DFT results

CdCu₂GeS₃Se (Cm), F substituting for S (F_S), Wyck. 2a, frac. coords. 0.89 0 0.75, most defect-favoring growth limit
functional: r2SCAN with HSE06 band edges
E_form at the VBM (q = +1): 0.53 eV
E_form at the VBM (q = -1): 2.29 eV

Cu₂HgSe₂SiTe₂ (C2), Mg substituting for Cu (Mg_Cu), Δμ at the growth limit of lowest defect ΔHf
functional: r2SCAN+rVV10 with HSE06 band edges
E_form at the VBM (q = +1): 0.48 eV
E_form at the VBM (q = 0): 1.31 eV

Mo₃O₁₂Y₂ (P4̄2₁m), H interstitial defect (Hᵢ), Δμ at the growth limit of lowest defect ΔHf
functional: r2SCAN with HSE06 band edges
remark: further charges may be stable
E_form at the VBM (q = +1): -2.38 eV
E_form at the VBM (q = 0): 0.93 eV
E_form at the VBM (q = -1): 6.48 eV

AgHfKSeTe₂ (P2₁/m), Ni substituting for Hf (Ni_Hf), Δμ at the growth limit of lowest defect ΔHf
functional: r2SCAN+rVV10 with HSE06 band edges
remark: further charges may be stable
E_form at the VBM (q = -1): 1.51 eV
E_form at the VBM (q = -2): 1.79 eV
E_form at the VBM (q = -3): 2.91 eV
E_form at the VBM (q = -4): 3.97 eV